Calculated properties

Formula & Symmetry & Functional & Result \\
\hline
Ca$_{4}$SbNbS$_{8}$ & C2/m, no. 12 & DFT-r2SCAN & unit cell volume (28 atoms) 686.2 Å³; volume per atom 24.51 Å³ \\
Th$_{2}$Fe$_{2}$In & Immm, no. 71 & DFT-r2SCAN & unit cell volume 226.5 Å³; number of atoms in the cell 10 \\
NaLuS2 & R-3m & DFT-HSE06 & unit cell volume (hexagonal axes) 262.4 Å³; number of atoms in the cell 12 \\
NaAc(CO$_{3}$)$_{2}$ & Pmc2$_{1}$, no. 26 & DFT-r2SCAN & unit cell volume 255.0 Å³; number of formula units Z 2 \\
half-Heusler MgAuSn & - & MS2 & unit cell volume 263.5 Å³; number of atoms in the cell 12 \\
wurtzite magnesium telluride & P6$_{3}$mc, no. 186 & PET-MAD-S 1.6 (machine-learned potential) & unit cell volume (4 atoms) 135.3 Å³ \\
LiCdC$_{12}$ & P6/mmm, no. 191 & PET-OMAD-S (machine-learned potential) & unit cell volume (14 atoms) 175.0 Å³; volume per atom 12.50 Å³ \\
Zn$_{2}$GeTe$_{3}$ & P3m1, no. 156 & DFT (LDA) & unit cell volume 176.2 Å³; number of formula units Z 1; volume per atom 29.37 Å³ \\
Zr$_{3}$C$_{2}$N & P$\bar{3}$m1, no. 164 & DFT-r2SCAN & unit cell volume (Z = 1) 76.56 Å³; volume per atom 12.76 Å³ \\
RaBi$_{2}$O$_{6}$ & P$\bar{3}$1m, no. 162 & DFT-HSE06 & unit cell volume 161.7 Å³; number of atoms in the cell 9 \\
Rb$_{3}$Bi(PO$_{4}$)$_{2}$ & P$\bar{3}$m1, no. 164 & DFT-r2SCAN & unit cell volume 235.9 Å³; number of formula units Z 1; volume per atom 16.85 Å³ \\
B19 MoRh & - & DFT (LDA) & unit cell volume (Z = 2) 55.96 Å³ \\
Hf$_{3}$Te$_{4}$ & R$\bar{3}$m, no. 166 & PBE+D3(BJ) & unit cell volume (hexagonal axes) 563.7 Å³; number of atoms in the cell 21 \\
CaRuCuSi$_{2}$ & C2, no. 5 & MACE-MPA-0 (machine-learned potential) & unit cell volume 506.4 Å³; number of formula units Z 6 \\
C2BiO3 & C2/m & rev-vdW-DF2 & unit cell volume 335.2 Å³; number of atoms in the cell 24 \\
Rb$_{2}$PdHg$_{2}$Cl$_{8}$ & C2/m, no. 12 & DFT-r2SCAN & unit cell volume (Z = 2) 738.1 Å³ \\